Dy2GeAt2 (R-3m) by r2SCAN+rVV10 → shortest Dy–Ge bond length 2.89 Å, shortest Dy–At bond length 3.23 Å
BaRhPuS3 (Cmcm, No. 63) by r2SCAN → shortest Rh–S bond length 2.35 Å, shortest Pu–S bond length 2.71 Å, shortest Ba–S bond length 3.13 Å
Y2Pd4ZnAl3 (P-4m2, No. 115) by r2SCAN → shortest Pd–Al bond length 2.45 Å, shortest Pd–Zn bond length 2.54 Å, shortest Y–Pd bond length 3.20 Å
CsLaMgSe3 (Cmcm, No. 63) by r2SCAN+rVV10 → shortest Mg–Se bond length 2.54 Å, shortest La–Se bond length 3.01 Å, shortest Cs–Se bond length 3.66 Å
Ba3CaY3Te8 (R-3m) by r2SCAN+rVV10 → shortest Y–Te bond length 3.09 Å, shortest Ca–Te bond length 3.20 Å, shortest Ba–Te bond length 3.42 Å
C14H16O3 (P21/m, No. 11) by r2SCAN+rVV10 → shortest C–H bond length 1.08 Å, shortest C–O bond length 1.23 Å, smallest carbon–carbon separation d_min 1.35 Å
LuPtGa (Pnma) by r2SCAN → shortest Pt–Ga bond length 2.56 Å, shortest Lu–Pt bond length 2.86 Å
Hf2Se3 (C2/c, No. 15) by r2SCAN → shortest Hf–Se bond length 2.63 Å
La2Tc2O7 (Fd-3m, No. 227) by r2SCAN → shortest Tc–O bond length 2.04 Å, shortest La–O bond length 2.28 Å
MgPt3Zn2 (Cmmm, No. 65) by r2SCAN → shortest Pt–Zn bond length 2.64 Å, shortest Mg–Pt bond length 2.70 Å
Cu7Ti10S20 (Cm, No. 8) by r2SCAN → shortest Cu–S bond length 2.18 Å, shortest Ti–S bond length 2.38 Å
Na2RaAs4 (C2/c) by r2SCAN+rVV10 → smallest arsenic–arsenic separation d_min 2.43 Å, shortest Na–As bond length 3.05 Å, shortest Ra–As bond length 3.40 Å
AlTaO4 (I41/a) by r2SCAN → shortest Al–O bond length 1.78 Å, shortest Ta–O bond length 2.00 Å